| Compound | Symmetry | Method | Result |
|---|---|---|---|
| Cs₂Ni₃S₄ | P6₃/mmc | r2SCAN+rVV10 | principal EFG component Vzz at the Cs site 1.69 ×10²¹ V/m²; asymmetry parameter η of the Cs EFG tensor 0.00; Cs quadrupolar coupling constant CQ (absolute value) 0.140 MHz; Cs NQR frequency ν_NQR (highest line) 0.030 MHz; principal EFG component Vzz at the Ni site -11.6 ×10²¹ V/m²; asymmetry parameter η of the Ni EFG tensor 0.45 |
| Y₂Ga₂Al | Immm | DFT (r2SCAN) | principal EFG component Vzz at the Al site 0.70 ×10²¹ V/m²; asymmetry parameter η of the Al EFG tensor 0.86; Al quadrupolar coupling constant CQ (absolute value) 2.47 MHz; Al NQR frequency ν_NQR (highest line) 0.667 MHz |
| LiSrGdSe₃ | C2/m | r2SCAN+rVV10 | principal EFG component Vzz at the Li site -0.11 ×10²¹ V/m²; asymmetry parameter η of the Li EFG tensor 0.36; Li quadrupolar coupling constant CQ (absolute value) 0.107 MHz; Li NQR frequency ν_NQR (highest line) 0.054 MHz; principal EFG component Vzz at the Sr site 2.94 ×10²¹ V/m²; asymmetry parameter η of the Sr EFG tensor 0.21 |
| Y₂FeB | R3m | r2SCAN+rVV10 | principal EFG component Vzz at the Fe site 0.16 ×10²¹ V/m²; asymmetry parameter η of the Fe EFG tensor 0.00; principal EFG component Vzz at the B site 1.01 ×10²¹ V/m²; asymmetry parameter η of the B EFG tensor 0.00; B quadrupolar coupling constant CQ (absolute value) 0.992 MHz; B NQR frequency ν_NQR (highest line) 0.496 MHz |